Within HSE06 hybrid DFT, Sr3CaO4 (space group #65) is found to have a computed smallest direct band-gap energy E_g,dir of 4.84 eV.